Simulation summary

r²SCAN run on MgAg3 (P4/mmm) finished: cell volume V = 209.5 Å³, number of formula units Z = 3
HSE06 run on HgPt5Pd2 (I4/mmm) finished: unit cell volume (Z = 2) = 249.3 Å³, volume per atom = 15.58 Å³
PBE run on LiLa2VO6 (Fm-3m) finished: volume of the unit cell = 458.0 Å³, number of atoms in the cell = 40
vdW-DF3-opt2 run on ordered Pd2Ge0.5Si0.5 (P4mm) finished: volume of the conventional unit cell = 90.58 Å³, number of atoms in the cell = 6
MACE-MPA-0 (machine-learned potential) run on Ca3Zr3In2C2 (P-4m2) finished: cell volume V (10 atoms) = 214.8 Å³
HSE06 run on Rb2Ag2SeTe (P-6m2) finished: volume of the conventional unit cell = 196.8 Å³, number of formula units Z = 1
r²SCAN run on Ga3AlNP3 (Amm2) finished: unit cell volume = 282.0 Å³, number of atoms in the cell = 16, volume per atom = 17.62 Å³
r²SCAN run on CsAgF5 (P4/nmm) finished: unit-cell volume (14 atoms) = 263.6 Å³